DFT results

Crystal	Functional	Remark	Result
monolayer magnesium hydroxide stacked on monolayer PtSeS	r2SCAN+rVV10	-	binding energy per unit area 13.8 meV/Å^2; separation between the two sheets 2.35 Å
monolayer calcium iodide stacked on monolayer PtSSe	r2SCAN+rVV10	-	binding energy per unit area 10.1 meV/Å^2; separation between the two sheets 3.71 Å; interface dipole -0.104 eV
HfSeS on ZrSeS	r2SCAN+rVV10	-	binding energy per unit area 13.48 meV/Å^2; separation between the two sheets 3.307 Å; interface dipole -0.024 eV
monolayer hafnium nitride iodide stacked on monolayer phosphorene	r2SCAN+rVV10	-	binding energy per unit area 17.04 meV/Å^2; separation between the two sheets 3.644 Å; interface dipole -0.126 eV
monolayer titanium nitride bromide stacked on monolayer Bi₂Te₂S	r2SCAN+rVV10	unreliable, as it has next to no gap	binding energy per unit area 11.73 meV/Å^2; separation between the two sheets 3.621 Å
monolayer HfSSe stacked on monolayer hafnium trisulfide	r2SCAN+rVV10	-	binding energy per unit area 15.3 meV/Å^2; separation between the two sheets 3.43 Å; interface dipole 0.0829 eV
monolayer calcium hydroxide stacked on monolayer MoSi₂N₄	r2SCAN+rVV10	-	binding energy per unit area 14.2 meV/Å^2; separation between the two sheets 2.30 Å; interface dipole 0.0125 eV
monolayer BiBrTe stacked on monolayer tungsten diselenide	r2SCAN+rVV10	-	binding energy per unit area 13.98 meV/Å^2; separation between the two sheets 3.663 Å
WSe2 on TiNBr	r2SCAN+rVV10	unreliable, as it has next to no gap	binding energy per unit area 13.51 meV/Å^2; separation between the two sheets 3.523 Å; interface dipole -0.049 eV
monolayer tungsten disulfide stacked on monolayer germanium selenide	r2SCAN+rVV10	-	binding energy per unit area 19.3 meV/Å^2; separation between the two sheets 3.32 Å; interface dipole 0.00593 eV
monolayer magnesium thioaluminate stacked on monolayer Bi₂Te₂S	r2SCAN+rVV10	-	binding energy per unit area 12.58 meV/Å^2; separation between the two sheets 3.692 Å
monolayer molybdenum sulfide selenide stacked on monolayer tungsten sulfoselenide	r2SCAN+rVV10	-	binding energy per unit area 17.54 meV/Å^2; separation between the two sheets 3.376 Å; interface dipole 0.049 eV
monolayer platinum disulfide stacked on monolayer molybdenum ditelluride	r2SCAN+rVV10	-	binding energy per unit area 16.1 meV/Å^2; separation between the two sheets 3.59 Å; interface dipole 0.194 eV